PBEsol run on Pt5Ge (space group C2/m), (110) surface, 8.9 Å film finished: density of states N(E) averaged over approximately EF ± 0.2 eV = 0.967 states/eV per atom
r²SCAN run on triclinic Cu2ZnSiSe2S2 (space group P1), temperature: 300 finished: r2SCAN BTE lattice thermal conductivity along c at 300 K = 5.02 W/mK
r²SCAN run on V3GaC (space group Cmcm) finished: median phonon energy weighted by contribution to the resistivity at 77 K = 17 meV
r2SCAN+rVV10 with HSE06 band edges run on cubic C(100)/monoclinic HfZrO4(001) [ferroelectric hafnia (100)] heterojunction finished: hole barrier from C into HfZrO4 = 3.48 eV, electron barrier from HfZrO4 into C = 3.07 eV
LDA run on tetragonal BeAl2SiN4 (space group I-42m) (remark: doubtful) finished: hole effective mass (harmonic mean over directions) = 0.727 m0
r²SCAN run on trigonal KP3O8 (space group P-3) finished: n-type DOS effective mass = 0.63 m0, conduction band effective density of states Nc at 300 K = 1.2e+19 cm^-3, energy difference between the first and second conduction bands = 1.99 eV, effective hole mass = 3.3 m0, m*_DOS,h = 5.0 m0, effective density of states in the valence band at 300 K = 2.8e+20 cm^-3
r2SCAN+rVV10 run on trigonal Cs2PtC18H18Br6 (space group P-3m1) finished: magnetization M = 0.00 μB/atom
r2SCAN+SOC run on rhombohedral MgSnP(10-11) surface (space group R-3m), 7.6 Å film finished: density of states N(E) averaged over approximately EF ± 0.2 eV = 0.427 states/eV per atom
r2SCAN+U run on Th2S3-type Ti2O3 (space group Pnma) finished: a-axis thermal pressure coefficient at 300 K = 6.1 MPa/K, ∂Pb/∂T at constant strain at 300 K = 6.3 MPa/K, ∂Pc/∂T at constant strain at 300 K = 5.0 MPa/K
r²SCAN run on Cs2ZrBi2 (space group Ibam) finished: mass density = 5.13 g/cc, energy above the convex hull of competing phases = -35 meV per atom, E_coh = 2.87 eV atom⁻¹
r2SCAN+DMFT at 600 K with a fixed double counting run on monoclinic CrCoSi2 (space group P21), double counting: fixed, bands: r2scan, kelvin: 600 finished: magnetic-ion contribution to the states at the poorer edge of the DMFT gap (0 if there is no gap or a wide band sets it) = 0.00 %
r2SCAN with HSE06 band edges run on cubic GaAl3As4 (space group P-43m), Mg at the Ga position (Mg_Ga), in the growth that favours it most finished: charge-state 0 formation energy (EF at the VB maximum) = 1.23 eV, charge-state -1 formation energy (EF at the VB maximum) = 1.30 eV